DFT results

According to r²SCAN, AlSrLi3O4 in #2 has a conventional cell volume (Z = 4) of 387.4 Å³ and a volume per atom of 10.76 Å³. At the r²SCAN level, ordered Zn0.5Cd0.5SiP1.5As0.5 in #1 shows a cell volume V of 165.5 Å³ and a number of atoms in the cell of 8. According to GGA-PBEsol, AgCuNi2Ti8 in #139 has a unit-cell volume (24 atoms) of 359.1 Å³ and a volume per atom of 14.96 Å³. According to r²SCAN, NaReH8 in Amm2 has a volume of the unit cell of 177.6 Å³, a number of formula units Z of 2 and a volume per atom of 8.880 Å³. According to PET-MAD-S 1.6 (machine-learned potential), GaTlCl6 in #148 has a unit cell volume (hexagonal axes, 24 atoms) of 563.1 Å³ and a volume per atom of 23.46 Å³. According to r²SCAN, B2 GaRu in #221 has a cell volume (Z = 1) of 26.98 Å³. At the GFN1-xTB (tight binding) level, ordered In0.5Ga0.25Al0.25N in #156 shows a conventional cell volume of 119.3 Å³ and a number of atoms in the cell of 8. According to r²SCAN, Zn7Be5AsP7 in #115 has a volume of the conventional unit cell (Z = 4) of 1307 Å³ and a volume per atom of 16.34 Å³. According to MACE-MPA-0 (machine-learned potential), RuMnLuGe2 in #119 has a unit cell volume (Z = 2) of 169.1 Å³. At the vdW-DF3-opt2 level, PtHfS3Te in #156 shows a volume of the conventional unit cell of 136.6 Å³ and a number of atoms in the cell of 6. At the rVV10 level, body-centered cubic Ar (remark: doubtful: two programs disagree under rVV10) shows a conventional cell volume (2 atoms) of 70.63 Å³. According to MACE-MPA-0 (machine-learned potential), IrTiO4 in #14 has a unit cell volume of 121.1 Å³ and a number of formula units Z of 2. At the MS-B86bl level, HfZrGeP in R3m shows a unit cell volume (hexagonal axes, 12 atoms) of 229.9 Å³. At the r²SCAN level, Ti4LiS8 in #12 shows a cell volume V (26 atoms) of 501.3 Å³. According to HSE, BaF2 in #174 has a cell volume of 416.6 Å³ and a number of atoms in the cell of 21. According to r²SCAN, Ir2W in #15 has a volume of the conventional unit cell (Z = 4) of 175.8 Å³.